We ran PBE on CaNiC2 (space group Cc) and found that its average volume per atom is 12.7 Å³ per atom.
We ran r2SCAN+U on Na₃Fe₄O₈ (space group C2/m, no. 12) and found that its average volume per atom is 11.2 Å³ per atom.
We ran r2SCAN on TiFeCoAl (space group P4/nmm, no. 129) (remark: the magnetic order is undecided) and found that its magnetic moment per atom is 0.00 μB per atom.
We ran MACE-MPA-0 (machine-learned potential) on lead on the indium site in a sheet of InGaSSe (1/9 substitution) and found that its substitution energy E_sub is 0.81 eV.
We ran r2SCAN on KPb(CO₃)F (space group P6̄m2, no. 187) and found that its formation energy per atom is -1.92 eV per atom.
When zinc silicon nitride (ZnSiN₂) (space group R3m, no. 160) is calculated with PBE, the lowest zone-center optical phonon frequency (negative if imaginary) is 182.0 1/cm.
We ran r2SCAN on Li₃Ni₂Nb₃O₁₂ (space group R3, no. 146) (remark: the magnetic order is undecided) and found that its largest site-resolved magnetic moment is 1.61 μB, its saturation magnetic polarisation J_s is 0.12 T and its energy of the lowest non-ferromagnetic order relative to the ferromagnetic state is 0.0 meV per magnetic atom.
We ran PBE on Na3AgBr4 (space group Pm-3m) and found that its compression modulus is 24 GPa.
Experiment gives AlN (P63mc) a band gap of 6.2 eV (2H, 300 K). When wurtzite aluminium nitride (space group P6₃mc, no. 186) is calculated with HSE06, the computed smallest direct gap is 5.487 eV.
When Ti6AuSb (space group Pm-3) is calculated with PBEsol with the coupling to phonons, the electronic specific heat coefficient γ is 18.67 mJ/(mol K²).
We ran r2SCAN on KAuPo (space group P63/mmc) and found that its density ρ is 7.30 g/cm^3, its signed distance to the hull of all other phases (positive above) is -26 meV atom⁻¹, its atomisation energy per atom is 2.79 eV per atom and its electronic density of states at the Fermi level N(E_F) is 0.05 per eV per atom.
When TaTiC₂ (space group P4/mmm, no. 123) is calculated with PBEsol, the Voigt–Reuss–Hill shear modulus is 229.8 GPa, the VRH Young's modulus is 552.2 GPa, the highest zone-center phonon frequency of the computed cell is 657.1 1/cm, the VRH Poisson's ratio is 0.202, the longitudinal wave speed c_L in a polycrystal is 7.836 km s⁻¹ and the polycrystalline shear wave velocity is 4.791 km s⁻¹.